DFT results

[HSE06] SiP2O7 in P63/m, (11-20) surface, ending in half a plane of O over half a plane of O and O, from the bulk band edges: E_vac − E_CBM = 3.56 eV
[HSE06+D3(BJ)] Nb3ReSe8 in Cm, freestanding sheet, layer count 1: E_vac − E_CBM = 5.16 eV
[r²SCAN+rVV10] K6HgSe4 (10-10) surface in P63mc, K-terminated, with 2 K beneath, from the bulk band edges: E_vac − E_CBM = 1.45 eV
[r2SCAN] cubic HfW2O8 (1 1 0) surface, terminated by O (out of Hf2W2O5), with O, W, O, O, 2 O, O, Hf2W2O4 (out of Hf2W2O5) and O beneath, from the bulk band edges: E_vac − E_CBM = 4.78 eV